Computed values

1. MnCr2SnO6 (R3), at 300 K: r²SCAN+U lattice thermal conductivity within one 100 nm grain (a) 7.4 W/(m K), lattice thermal conductivity within one 100 nm grain (b) 7.4 W/(m K), lattice thermal conductivity within one 100 nm grain (c) 7.2 W/(m K)
2. Mg<sub>30</sub>NiFeO<sub>32</sub> (P4/mmm, tetragonal), absolute temperature 300 K: r²SCAN+U lattice thermal conductivity within one 100 nm grain (a) 13 W/(m K), lattice thermal conductivity within one 100 nm grain (b) 13 W/(m K), lattice thermal conductivity within one 100 nm grain (c) 14 W/(m K)
3. La<sub>2</sub>CoGeO<sub>6</sub> (P2<sub>1</sub>/c, monoclinic), absolute temperature 600 K: r²SCAN+U lattice thermal conductivity within one 100 nm grain (a) 2.2 W/(m K), lattice thermal conductivity within one 100 nm grain (b) 1.9 W/(m K), lattice thermal conductivity within one 100 nm grain (c) 2.0 W/(m K)
4. perovskite SmScO<sub>3</sub>, absolute temperature 600 K: r2SCAN lattice thermal conductivity within one 100 nm grain (a) 1.9 W/(m K), lattice thermal conductivity within one 100 nm grain (b) 1.8 W/(m K), lattice thermal conductivity within one 100 nm grain (c) 2.0 W/(m K)
5. brannerite-type MnV<sub>2</sub>O<sub>6</sub>, absolute temperature 300 K: r²SCAN+U lattice thermal conductivity within one 100 nm grain (a) 2.7 W/(m K), lattice thermal conductivity within one 100 nm grain (b) 5.7 W/(m K), lattice thermal conductivity within one 100 nm grain (c) 2.7 W/(m K)
6. MgCoTeO6 (P-31c), at 300 K: r²SCAN+U lattice thermal conductivity within one 100 nm grain (a) 6.5 W/(m K), lattice thermal conductivity within one 100 nm grain (b) 6.5 W/(m K), lattice thermal conductivity within one 100 nm grain (c) 3.2 W/(m K)
7. SrRuO<sub>3</sub> (P2<sub>1</sub>/m, monoclinic), absolute temperature 300 K: r2SCAN lattice thermal conductivity within one 100 nm grain (a) 2.9 W/(m K), lattice thermal conductivity within one 100 nm grain (b) 11 W/(m K), lattice thermal conductivity within one 100 nm grain (c) 3.6 W/(m K)
8. Sr2CuO2Br (R-3m), at 600 K: r2SCAN lattice thermal conductivity within one 100 nm grain (a) 2.1 W/(m K), lattice thermal conductivity within one 100 nm grain (b) 2.1 W/(m K), lattice thermal conductivity within one 100 nm grain (c) 1.9 W/(m K)